DFT results

Fe3VSc2 (P63/mmc) by DFT (r2SCAN) → net moment 0.44 μB per atom